Within DFT-r2SCAN, Cs₂Cu₃F₈ (C2/m) is found to have an electron effective mass for density of states calculations of 19 m₀, an effective DOS Nc (T = 300 K) of 2e+21 cm⁻³, a CB1–CB2 separation within the CBM spin channel of 0.13 eV, a DOS effective mass m*_DOS (holes) of 25 m₀, a NV (300 K) of 3.1e+21 cm⁻³ and a separation of the two highest valence bands in the VBM spin channel of 0.00 eV.